DFT results

Compound; Symmetry; Functional; Result
YScAu2Ge2; P3m1; MS-B86bl; unit cell volume (6 atoms) 117.9 Å³
PbB2SnO6; R-3; MACE-MPA-0 (machine-learned potential); "unit cell volume (hexagonal axes, 30 atoms) 376.5 Å³; volume per atom 12.55 Å³"
ZrFeAl; Imma, #74; r²SCAN; unit cell volume (12 atoms) 194.2 Å³
orthorhombic BaCu₂Se₂; -; PBEsol; "unit cell volume 414.9 Å³; number of atoms in the cell 20"
In3BN4; Pm; SevenNet-0 (machine-learned potential); unit cell volume (Z = 1) 107.3 Å³
Au₂InGaTe₄; I4̄2m, #121; r²SCAN; unit cell volume (16 atoms) 506.9 Å³
2H-BaNiO3; P63/mmc; LDA; "unit cell volume 124.6 Å³; number of atoms in the cell 10"
LaZrC; Pmmn; SG4; unit cell volume (Z = 2) 129.0 Å³
B20 NiSi; P2₁3, #198; PET-OMat-S (machine-learned potential); "unit cell volume 91.42 Å³; number of atoms in the cell 8"
VP₂S₆; Fdd2, #43; r2SCAN+rVV10; unit cell volume (72 atoms) 1462 Å³
WSi; P4/nmm, #129; OFR2; "unit cell volume (Z = 2) 55.73 Å³; volume per atom 13.93 Å³"
CoAu₃Sn₄; P3̄m1, #164; PBEsol; "unit cell volume 165.1 Å³; number of formula units Z 1; volume per atom 20.64 Å³"
Tl₂InPaS₄; P2/m, #10; r2SCAN+rVV10; unit cell volume (8 atoms) 220.2 Å³
CsCl-type MgAg; -; PBEsol; unit cell volume (2 atoms) 35.39 Å³
WTi₃CN; Amm2, #38; optB88-vdW; "unit cell volume 151.4 Å³; number of atoms in the cell 12"
Rb4Ta3NbO12; Im-3m; vdW-DF2; "unit cell volume 562.5 Å³; number of atoms in the cell 40; volume per atom 14.06 Å³"
Ti₂NbMoFe₂; C2/m, #12; MACE-MPA-0 (machine-learned potential); "unit cell volume 182.5 Å³; number of formula units Z 2; volume per atom 15.21 Å³"
LaIrPtSi₂; P4/nmm, #129; HSE03; unit cell volume (Z = 2) 177.0 Å³
RbMgZnBO₃Br₂; R3, #146; r²SCAN; "unit cell volume (hexagonal axes) 643.5 Å³; number of formula units Z 3; volume per atom 23.83 Å³"
Mn2SiTe4; P-4m2; r2SCAN+rVV10; "unit cell volume 207.2 Å³; number of formula units Z 1"
Pd₂GeSi; Pmc2₁, #26; MACE-MPA-0 (machine-learned potential); "unit cell volume 124.2 Å³; number of formula units Z 2; volume per atom 15.52 Å³"
SrCaSe4; P2/c; r2SCAN+D4; "unit cell volume 339.7 Å³; number of formula units Z 2"
Hf₂Ge; I4/mcm, #140; r²SCAN; "unit cell volume 230.3 Å³; number of atoms in the cell 12; volume per atom 19.20 Å³"
Ba₂ZrTiO₆; Fm3̄m, #225; TM; unit cell volume (40 atoms) 551.2 Å³
Ni₄CdSb₁₂; Im3̄, #204; r2SCAN+rVV10; "unit cell volume (34 atoms) 777.9 Å³; volume per atom 22.88 Å³"
CaSc₂Pt₃; P4/mmm, #123; AM05; "unit cell volume 110.5 Å³; number of atoms in the cell 6"
WNbS2Te2; P-6m2; PBE+D3(BJ); "unit cell volume 126.1 Å³; number of atoms in the cell 6"
TaAs₂; C2/m, #12; PBEsol; unit cell volume (Z = 4) 212.3 Å³
Co₃S₄; Fd3̄m, #227; r²SCAN; "unit cell volume 844.5 Å³; number of formula units Z 8"
LaBi₂Cu₃O₃S₃; Pmmn, #59; r²SCAN; "unit cell volume (Z = 2) 393.1 Å³; volume per atom 16.38 Å³"
Y₂ZrRh₃; P3̄m1, #164; LDA; "unit cell volume 109.2 Å³; number of formula units Z 1; volume per atom 18.20 Å³"
TaNb₄W₄; I4/mmm, #139; r²SCAN; unit cell volume (Z = 2) 304.9 Å³